a (010)-oriented wurtzite-stannite MgCu2SiS4 surface was studied in r2SCAN+rVV10, where its surface ionization energy equals 5.31 eV.
NiCo4 in I4/m was studied in r2SCAN, where its states at the Fermi level per eV per atom of its element (Co 3d) equals 0.81 and its states at the Fermi level per eV per atom of its element (Ni 3d) equals 0.79.
Within r2SCAN, a crystalline Nb3HfC4 gate electrode on Al2O3, with 7 O/nm² at the interface (remark: a learned potential made the glass) is found to have a work function of the parted electrode of 5.061 eV.
Cu2PS3 in Imm2 was studied in r2SCAN, where its absorption of a small sphere in water (400 to 700 nm) equals 9.7 μm²/μm³ and its absorption of a small sphere in water (700 to 1350 nm) equals 4.8 μm²/μm³.